DFT (r2SCAN) gives MgHg2SSe2 in No. 36 a θ_D from elastic constants of 174.4 K. DFT (r2SCAN) predicts that Fe7Co8Sn in No. 139 has a maximum local magnetic moment of 3.14 μB, a μ_0M of 2.15 T, a Fermi-level spin polarization magnitude of 12 % and an energy gain of the FM state over the most stable alternative spin configuration of 83 meV per magnetic atom.